Calculated properties

When TaCu2Al (Fm-3m, cubic) is calculated with HSE06, the lowest ω_opt(Γ) (< 0 if imaginary) is 151.1 1/cm.
When cinnabar (HgS) (+1.5% shear strain between [1-100] and [11-20]) is calculated with MS0, the direction-averaged hole mass m_h (harmonic mean) is 1.184 mₑ.
When K3La2YSe6 (C2/m, monoclinic) is calculated with r²SCAN+rVV10, the energy above the convex hull is 6 meV/atom, the cohesive energy per atom is 4.73 eV atom⁻¹ and the density ρ is 4.31 g cm⁻³.
When Sn2Sb2Te2Se3 (P-3m1, trigonal) is calculated with r2SCAN, the bulk modulus B is 27 GPa.
When K2SrTiO4 (Pmn21) is calculated with r²SCAN with spin–orbit coupling, the r2SCAN band gap with spin-orbit coupling is 3.90 eV.
We ran r²SCAN+U+rVV10 on CaPbVCl6 (P-31c, trigonal) and found that its energy above the convex hull is 39 meV/atom, its density ρ is 3.55 g cm⁻³ and its spin-orbit-corrected formation energy per atom is -1.840 eV atom⁻¹.
When Zr4Fe4Si7 (I4/mmm, tetragonal) is calculated with r2SCAN, the bulk modulus B is 158 GPa.
When CuNiF2 (R-3m, rhombohedral) is calculated with r²SCAN+U+rVV10, the solar absorptance of an opaque sample is 56 %, the fraction of daylight transmitted by a 10-nm-thick film is 73 %, the width of the energy range where the principal components of Re ε differ in sign is 1.31 eV and the average interband ε₂ between 800 and 2500 nm is 2.1.
We ran HSE06 on a sheet of Sn2HfS6 (on the lattice of Sn2PtS6) and found that its electron affinity χ is 5.25 eV.
We ran HSE06 on Li2PbGeS4 (I-42m, tetragonal) and found that its E_form is -0.90 eV atom⁻¹.
When interstitial aluminum (Al_i) in alpha-AlF3 (R-3c, rhombohedral) (in the growth that favours it most) is calculated with r²SCAN with HSE06 band edges (remark: further charges may be stable), the formation energy (charge +3, Fermi level at VBM) is -13.91 eV, the formation energy (charge +2, Fermi level at VBM) is -7.69 eV, the formation energy (charge +1, Fermi level at VBM) is -1.36 eV, the formation energy (charge 0, Fermi level at VBM) is 8.11 eV and the formation energy (charge -1, Fermi level at VBM) is 17.50 eV.
We ran r2SCAN on Y2Pt4CuSb3 (P-4m2) and found that its plasma frequency ω_p is 3.84 eV, its v_F,rms is 5.09 ×10⁵ m/s, its figure of merit ρ_0λ is 18.1 ×10⁻¹⁶ Ω m², its lowest Drude plasma frequency is 2.98 eV, its ω_p,max is 4.21 eV and its resistivity–mean free path product along the best axis is 15.0 ×10⁻¹⁶ Ω m².
We ran HSE06 on MgCdS2 (R3m, rhombohedral) (at 1.5 GPa) and found that its calculated band gap is 3.04 eV.
When YRe2Ga2C (P4/mmm, tetragonal) (on the lattice of YMn2Ga2C) is calculated with r2SCAN, the density of electronic states g(E) within roughly 0.2 eV on either side of the Fermi level is 0.417 states/eV per atom.
When holes in Sr3BiAs (Pmmn) is calculated with r²SCAN with spin–orbit coupling (remark: The undoped crystal's own electrons and holes change the coefficient by 10 μV/K or more up to 10¹⁹ per cm³ at 900 K, and the second set's often at heavier doping and lower temperature too. Those values hang on the gap, and on giving electrons and holes the same relaxation time. r2SCAN usually makes a gap too narrow. HSE06 gives these bands a gap of 0.89 eV), the thermopower at 600 K for a doping level of 1e+18 cm⁻³ is 563 uV/K, the thermopower at 600 K for a doping level of 1e+19 cm⁻³ is 368 uV/K, the thermopower at 600 K for a doping level of 1e+20 cm⁻³ is 182 uV/K and the thermopower at 600 K for a doping level of 1e+21 cm⁻³ is 88 uV/K.
When ScNiRhPd (Pmmm) is calculated with r2SCAN, the Sc-3d N(E_F) per eV per Sc atom is 0.38, the Ni-3d N(E_F) per eV per Ni atom is 0.79, the Rh-4d N(E_F) per eV per Rh atom is 0.65 and the Pd-4d N(E_F) per eV per Pd atom is 0.23.